Computed values

HfZrTi2N4 (space group R3m), at 9 GPa / r²SCAN / near-Fermi-level density of states (DOS, window half-width ≈ 0.2 eV): 0.323 states/eV per atom
tetragonal V4GaGe (space group P4/mmm) / mBEEF / near-Fermi-level density of states (DOS, window half-width ≈ 0.2 eV): 0.676 states/eV per atom
hexagonal zirconium disilicide (space group P6422), in the TaSi2 lattice / MS-PBEl / near-Fermi-level density of states (DOS, window half-width ≈ 0.2 eV): 0.409 states/eV per atom
orthorhombic ScPtGe (space group Pnma), (001) slab, d_slab = 11.1 Å / HSE (remark: doubtful) / near-Fermi-level density of states (DOS, window half-width ≈ 0.2 eV): 0.376 states/eV per atom
rhombohedral Zr4C3P (space group R-3m), (11-20) slab, d_slab = 5.1 Å / r²SCAN / near-Fermi-level density of states (DOS, window half-width ≈ 0.2 eV): 0.440 states/eV per atom
Mg4CuAg (space group P4/mmm) / LDA / near-Fermi-level density of states (DOS, window half-width ≈ 0.2 eV): 0.271 states/eV per atom
trigonal BaYPt2P2 (space group P-3m1), (11-20) slab, d_slab = 10.3 Å / r2SCAN+D3(BJ)-ATM+SOC / near-Fermi-level density of states (DOS, window half-width ≈ 0.2 eV): 0.485 states/eV per atom
hexagonal Ta2GeB (space group P63/mmc) / SCAN / near-Fermi-level density of states (DOS, window half-width ≈ 0.2 eV): 0.437 states/eV per atom
antiperovskite Sc3InN (space group Pm-3m), at 3 GPa / r2SCAN-L / near-Fermi-level density of states (DOS, window half-width ≈ 0.2 eV): 0.489 states/eV per atom
tetragonal LaPbBi2 (space group P4/mmm) / GGA-PBEsol (remark: doubtful) / near-Fermi-level density of states (DOS, window half-width ≈ 0.2 eV): 0.599 states/eV per atom / mean carrier speed at the Fermi energy: 6.942 10⁵ m/s
hexagonal YNb2B6 (space group P6/mmm), (10-10) slab, d_slab = 18.8 Å / HISS / near-Fermi-level density of states (DOS, window half-width ≈ 0.2 eV): 0.170 states/eV per atom
tetragonal WFe3Si2 (space group P4/mmm), uniaxially strained by +0.75% along [100] / WC / near-Fermi-level density of states (DOS, window half-width ≈ 0.2 eV): 0.533 states/eV per atom